According to r²SCAN, Nb2V2Si4As3P in I4mm has a unit cell volume of 359.7 Å³, a number of formula units Z of 2 and a volume per atom of 14.99 Å³.